Calculations on Cd5S4Se (space group R3m) with PET-OMAD-S+D3(BJ) (machine-learned potential) yield a unit cell volume (hexagonal axes) of 739.3 Å³ and a number of formula units Z of 3.
With r²SCAN, we obtain for LiBeSbF6 (space group P21) a unit cell volume of 234.5 Å³ and a number of formula units Z of 2.
Calculations on Y7Pt3 (space group #186) with r²SCAN yield a unit cell volume (20 atoms) of 539.0 Å³.
Calculations on AlB2-type scandium diboride (space group #191) with WC yield a unit cell volume of 29.52 Å³ and a number of formula units Z of 1.
With PBEsol, we obtain for VTiO4 (space group Cmmm) a unit cell volume of 120.4 Å³, a number of formula units Z of 2 and a volume per atom of 10.03 Å³.
With PET-OMat-S (machine-learned potential), we obtain for Ca4Ir2Pt2C3N (space group Fmmm) a unit cell volume of 844.6 Å³, a number of atoms in the cell of 48 and a volume per atom of 17.60 Å³.
Calculations on Mg4Pd5Bi (space group #123) with r²SCAN yield a unit cell volume of 168.1 Å³ and a number of formula units Z of 1.
With r2SCAN+rVV10, we obtain for Cs2TlRuCl6 (space group Fm-3m) a unit cell volume of 1205 Å³ and a number of formula units Z of 4.